We ran r²SCAN on Sc2Co5ZnB2 [P4/mbm] and found that its Fermi-level density of states is 0.31 per eV per atom.
When Sc4MnRu5 [P4/mmm, No. 123] is calculated with r²SCAN, the Fermi-level density of states is 0.60 per eV per atom.
We ran r2SCAN+rVV10 on Sr6PtSb2 [P-62m] and found that its Fermi-level density of states is 0.36 per eV per atom.
We ran r²SCAN on YPtZn3 [P2_1/m, No. 11] and found that its Fermi-level density of states is 0.38 per eV per atom.
We ran r²SCAN on Zr6P2O [C2/m, No. 12] and found that its Fermi-level density of states is 0.53 per eV per atom.
When TlPdPu2S4 [Cmcm, No. 63] is calculated with r²SCAN, the Fermi-level density of states is 0.66 per eV per atom.
When WNiPt14 [P4/mmm, No. 123] is calculated with r²SCAN, the Fermi-level density of states is 1.09 per eV per atom.
We ran r²SCAN on Sr2MnPt4Sn3 [P-4m2, No. 115] and found that its Fermi-level density of states is 0.43 per eV per atom.
When ordered Zr0.5Ti0.5Fe2 [F-43m, No. 216] is calculated with r²SCAN, the Fermi-level density of states is 0.66 per eV per atom.
We ran r2SCAN+rVV10 on La4BBrCl4 [C2/m, No. 12] and found that its Fermi-level density of states is 0.46 per eV per atom.
When La6Cu5Al [Cmmm, No. 65] is calculated with r²SCAN, the Fermi-level density of states is 0.74 per eV per atom.
When RuBr3F [P2/c, No. 13] is calculated with r2SCAN+rVV10, the Fermi-level density of states is 0.35 per eV per atom.
When Y8GeBi3Te4 [R-3m, No. 166] is calculated with r2SCAN+rVV10, the Fermi-level density of states is 0.37 per eV per atom.
When NaMn3V4O12 [C2/m, No. 12] is calculated with r2SCAN+U, the Fermi-level density of states is 0.10 per eV per atom.
We ran r2SCAN+U on Mn3O2F6 [Pc, No. 7] and found that its Fermi-level density of states is 0.016 per eV per atom.
When Zr2Co2In [P4/mbm, No. 127] is calculated with r²SCAN, the Fermi-level density of states is 0.74 per eV per atom.